Calculated properties

Cu2CdSiSe2S2 [Fmm2] was studied in r²SCAN (remark: signs depend on the cell's orientation), where its electrons' part of the Pockels coefficient (r42) equals -1.95 pm/V, its electrons' part of the Pockels coefficient (r23) equals -1.91 pm/V, its electrons' part of the Pockels coefficient (r51) equals 0.07 pm/V, its electrons' part of the Pockels coefficient (r33) equals -1.32 pm/V and its electrons' part of the Pockels coefficient (r13) equals 0.07 pm/V.
Within r²SCAN, Y2P4O13 [C2221] (remark: signs depend on the cell's orientation) is found to have an electrons' part of the Pockels coefficient (r63) of 0.02 pm/V, an electrons' part of the Pockels coefficient (r41) of 0.02 pm/V and an electrons' part of the Pockels coefficient (r52) of 0.02 pm/V.
Ca2Al2SiO7 [P21] was studied in r²SCAN (remark: signs depend on the cell's orientation), where its electrons' part of the Pockels coefficient (r43) equals 0.08 pm/V, its electrons' part of the Pockels coefficient (r52) equals -0.10 pm/V, its electrons' part of the Pockels coefficient (r12) equals -0.07 pm/V, its electrons' part of the Pockels coefficient (r32) equals 0.08 pm/V, its electrons' part of the Pockels coefficient (r63) equals -0.10 pm/V and its electrons' part of the Pockels coefficient (r41) equals -0.10 pm/V.
GaTaO4 [Pnc2] was studied in r²SCAN (remark: signs depend on the cell's orientation), where its electrons' part of the Pockels coefficient (r33) equals 0.46 pm/V, its electrons' part of the Pockels coefficient (r51) equals 0.06 pm/V, its electrons' part of the Pockels coefficient (r42) equals 0.01 pm/V, its electrons' part of the Pockels coefficient (r13) equals 0.06 pm/V and its electrons' part of the Pockels coefficient (r23) equals 0.01 pm/V.
Within r²SCAN, Ag2ZnSnS4 [I-4] (remark: signs depend on the cell's orientation) is found to have an electrons' part of the Pockels coefficient (r41) of -2.16 pm/V, an electrons' part of the Pockels coefficient (r63) of -2.13 pm/V, an electrons' part of the Pockels coefficient (r13) of -0.98 pm/V and an electrons' part of the Pockels coefficient (r51) of -1.00 pm/V.
Within r²SCAN, K2ReH9 [P-62m] (remark: signs depend on the cell's orientation) is found to have an electrons' part of the Pockels coefficient (r11) of 0.04 pm/V.
Within r²SCAN and r²SCAN+U, Ca2W3O8 [Cm] (remark: signs depend on the cell's orientation) is found to have an electrons' part of the Pockels coefficient (r53) of 1.95 pm/V, an electrons' part of the Pockels coefficient (r31) of 1.20 pm/V, an electrons' part of the Pockels coefficient (r33) of -0.25 pm/V, an electrons' part of the Pockels coefficient (r51) of -0.98 pm/V, an electrons' part of the Pockels coefficient (r42) of -1.30 pm/V and an electrons' part of the Pockels coefficient (r11) of 0.23 pm/V.
Within r²SCAN and r²SCAN+rVV10, defect chalcopyrite HgGa2Te4 (remark: signs depend on the cell's orientation) is found to have an electrons' part of the Pockels coefficient (r41) of -5.55 pm/V, an electrons' part of the Pockels coefficient (r63) of -5.43 pm/V, an electrons' part of the Pockels coefficient (r51) of 1.25 pm/V and an electrons' part of the Pockels coefficient (r13) of 1.22 pm/V.
WMoS4 [Amm2] was studied in r²SCAN and r²SCAN+rVV10 (remark: signs depend on the cell's orientation), where its electrons' part of the Pockels coefficient (r13) equals -0.30 pm/V, its electrons' part of the Pockels coefficient (r51) equals -0.31 pm/V, its electrons' part of the Pockels coefficient (r33) equals 0.20 pm/V, its electrons' part of the Pockels coefficient (r23) equals 0.26 pm/V and its electrons' part of the Pockels coefficient (r42) equals 0.10 pm/V.
Sr3P4 [Fdd2] was studied in r²SCAN and r²SCAN+rVV10 (remark: signs depend on the cell's orientation), where its electrons' part of the Pockels coefficient (r23) equals -1.19 pm/V, its electrons' part of the Pockels coefficient (r51) equals 0.13 pm/V, its electrons' part of the Pockels coefficient (r13) equals 0.10 pm/V, its electrons' part of the Pockels coefficient (r33) equals -0.96 pm/V and its electrons' part of the Pockels coefficient (r42) equals -1.31 pm/V.
Within r²SCAN and r²SCAN+rVV10, Ca4P2Te [I-42d] (remark: signs depend on the cell's orientation) is found to have an electrons' part of the Pockels coefficient (r41) of -0.35 pm/V and an electrons' part of the Pockels coefficient (r63) of -0.35 pm/V.
Within r²SCAN, SrAlSi5O2N7 [P1] (remark: signs depend on the cell's orientation) is found to have an electrons' part of the Pockels coefficient (r22) of 0.42 pm/V, an electrons' part of the Pockels coefficient (r11) of 0.04 pm/V, an electrons' part of the Pockels coefficient (r12) of -0.30 pm/V, an electrons' part of the Pockels coefficient (r23) of 0.23 pm/V, an electrons' part of the Pockels coefficient (r62) of 0.25 pm/V and an electrons' part of the Pockels coefficient (r33) of -0.05 pm/V.